Computed values

| Compound | System | Method | Remark | Result |
|---|---|---|---|---|
| amorphous InGaZnO4 | Cr on In's site, mean over sites | HSE06 | this method missed its lab check; a learned potential made the glass | vertical transition level (+3 → +2) relative to the valence band maximum 1.56 eV; vertical transition level (+2 → +1) relative to the valence band maximum 2.18 eV; vertical (Franck–Condon) +2 → +1 transition level below the CBM 0.54 eV; vertical transition level (0 → +1) relative to the valence band maximum 0.24 eV; vertical (Franck–Condon) 0 → +1 transition level below the CBM 2.45 eV |
| melt-quenched amorphous Al40O60 | Au interstitial, mean across sites | HSE06 | this method missed its lab check; a learned potential made the glass; only 3 of 6 sites gave a value | vertical transition level (+1 → 0) relative to the valence band maximum 5.09 eV; vertical (Franck–Condon) +1 → 0 transition level below the CBM 0.37 eV |
| amorphous Al2SiO5 | C on Si's site, mean over sites | HSE06 | this method missed its lab check; a learned potential made the glass; HSE06 spreads holes too much in silica | vertical transition level (-1 → 0) relative to the valence band maximum 2.16 eV; vertical (Franck–Condon) -1 → 0 transition level below the CBM 3.57 eV |
| melt-quenched amorphous O75W25 | Co dopant on a W site, mean across sites | HSE06 | this method missed its lab check; a learned potential made the glass; only 3 of 6 sites gave a value | vertical transition level (-1 → -2) relative to the valence band maximum 3.52 eV; vertical (Franck–Condon) -1 → -2 transition level below the CBM 0.25 eV; vertical transition level (-2 → -1) relative to the valence band maximum 0.63 eV; vertical (Franck–Condon) -2 → -1 transition level below the CBM 3.26 eV |
| amorphous AlN | V on Al's site, mean over sites | HSE06 | this method missed its lab check in oxides; a learned potential made the glass | vertical transition level (+2 → +1) relative to the valence band maximum 1.36 eV; vertical (Franck–Condon) +2 → +1 transition level below the CBM 2.16 eV; vertical transition level (+1 → 0) relative to the valence band maximum 2.28 eV; vertical (Franck–Condon) +1 → 0 transition level below the CBM 1.24 eV; vertical transition level (0 → +1) relative to the valence band maximum 0.63 eV; vertical (Franck–Condon) 0 → +1 transition level below the CBM 2.89 eV |
| melt-quenched amorphous Al18.18O63.64Zr18.18 | Co interstitial, mean across sites | HSE06 | this method missed its lab check; a learned potential made the glass | vertical transition level (+3 → +2) relative to the valence band maximum 2.86 eV; vertical (Franck–Condon) +3 → +2 transition level below the CBM 2.41 eV; vertical transition level (+2 → +1) relative to the valence band maximum 4.56 eV; vertical (Franck–Condon) +2 → +1 transition level below the CBM 0.71 eV |
| melt-quenched amorphous Al25Hf12.5O62.5 | P dopant on an Al site, mean across sites | HSE06 | this method missed its lab check; a learned potential made the glass | vertical transition level (+1 → +2) relative to the valence band maximum 1.19 eV; vertical (Franck–Condon) +1 → +2 transition level below the CBM 4.58 eV; vertical transition level (+1 → 0) relative to the valence band maximum 5.08 eV; vertical (Franck–Condon) +1 → 0 transition level below the CBM 0.68 eV; vertical transition level (0 → +1) relative to the valence band maximum 0.33 eV; vertical (Franck–Condon) 0 → +1 transition level below the CBM 5.40 eV |
| amorphous Sc2O3 | holes trapped by the film itself, mean over sites | HSE06 | this method missed its lab check; a learned potential made the glass | vertical transition level (+1 → 0) relative to the valence band maximum 2.68 eV; vertical (Franck–Condon) +1 → 0 transition level below the CBM 2.81 eV |
| melt-quenched amorphous Al42.86N14.29O42.86 | C dopant on an Al site, mean across sites | HSE06 | this method missed its lab check in oxides; a learned potential made the glass; only 2 of 6 sites gave a value | vertical transition level (+1 → 0) relative to the valence band maximum 4.50 eV; vertical (Franck–Condon) +1 → 0 transition level below the CBM -0.19 eV |
| melt-quenched amorphous N40O20Si40 | S dopant on an O site, mean across sites | HSE06 | this method missed its lab check in oxides; a learned potential made the glass; only 3 of 6 sites gave a value | vertical transition level (+2 → +1) relative to the valence band maximum 2.22 eV; vertical (Franck–Condon) +2 → +1 transition level below the CBM 2.30 eV; vertical transition level (+1 → 0) relative to the valence band maximum 1.14 eV; vertical (Franck–Condon) +1 → 0 transition level below the CBM 3.71 eV |
| melt-quenched amorphous Hf33.33O66.67 | Ru dopant on a Hf site, mean across sites | HSE06 | this method missed its lab check; a learned potential made the glass | vertical transition level (+1 → 0) relative to the valence band maximum 2.75 eV; vertical (Franck–Condon) +1 → 0 transition level below the CBM 2.86 eV; vertical transition level (0 → +1) relative to the valence band maximum 0.94 eV; vertical (Franck–Condon) 0 → +1 transition level below the CBM 4.68 eV |
| amorphous La2Si2O7 | interstitial Na, mean over sites | HSE06 | this method missed its lab check; a learned potential made the glass; only 1 of 6 sites gave a value | vertical transition level (0 → +1) relative to the valence band maximum 4.23 eV; vertical (Franck–Condon) 0 → +1 transition level below the CBM 1.66 eV |
| melt-quenched amorphous O71.43Ta28.57 | Ti interstitial, mean across sites | HSE06 | this method missed its lab check; a learned potential made the glass; only 1 of 6 sites gave a value | vertical transition level (+2 → +1) relative to the valence band maximum 4.69 eV; vertical (Franck–Condon) +2 → +1 transition level below the CBM 0.36 eV |
| amorphous GeO2 | electrons trapped by the film itself, mean over sites | HSE06 | this method missed its lab check; a learned potential made the glass | vertical transition level (-1 → 0) relative to the valence band maximum 2.89 eV; vertical (Franck–Condon) -1 → 0 transition level below the CBM 2.34 eV; vertical transition level (-2 → -1) relative to the valence band maximum 2.49 eV; vertical (Franck–Condon) -2 → -1 transition level below the CBM 2.73 eV |
| amorphous Y2O3 | interstitial C, mean over sites | HSE06 | this method missed its lab check; a learned potential made the glass | vertical transition level (-1 → 0) relative to the valence band maximum 2.13 eV; vertical (Franck–Condon) -1 → 0 transition level below the CBM 3.02 eV; vertical transition level (-1 → -2) relative to the valence band maximum 4.92 eV; vertical (Franck–Condon) -1 → -2 transition level below the CBM 0.24 eV; vertical transition level (-2 → -1) relative to the valence band maximum 2.44 eV; vertical (Franck–Condon) -2 → -1 transition level below the CBM 2.72 eV |
| melt-quenched amorphous Hf18.18N18.18O45.45Si18.18 | Zn dopant on a Si site, mean across sites | HSE06 | this method missed its lab check in oxides; a learned potential made the glass; only 3 of 6 sites gave a value | vertical transition level (-2 → -1) relative to the valence band maximum 0.67 eV; vertical (Franck–Condon) -2 → -1 transition level below the CBM 3.73 eV |
| amorphous LaAlO3 | Cl on O's site, mean over sites | HSE06 | this method missed its lab check; a learned potential made the glass; only 3 of 6 sites gave a value | vertical transition level (-1 → 0) relative to the valence band maximum 2.37 eV; vertical (Franck–Condon) -1 → 0 transition level below the CBM 2.88 eV |
| melt-quenched amorphous O66.67Si33.33 | Ge dopant on a Si site, mean across sites | HSE06 | this method missed its lab check; a learned potential made the glass; HSE06 spreads holes too much in silica; often inside a band | vertical transition level (-1 → -2) relative to the valence band maximum 8.48 eV; vertical (Franck–Condon) -1 → -2 transition level below the CBM -0.99 eV |
| melt-quenched amorphous O66.67Si16.67Zr16.67 | Cl dopant on an O site, mean across sites | HSE06 | this method missed its lab check; a learned potential made the glass; only 2 of 6 sites gave a value | vertical transition level (-1 → 0) relative to the valence band maximum 2.21 eV; vertical (Franck–Condon) -1 → 0 transition level below the CBM 3.36 eV |